DFT results

We ran r2SCAN+rVV10 on KZn2Bi2 in I4/mmm and found that its unscreened plasma frequency along a is 5.41 eV, its Drude plasma frequency for E ∥ b is 5.41 eV, its c-axis plasma energy ħω_p is 0.81 eV and its intraband plasma frequency maximised over crystal directions is 5.41 eV.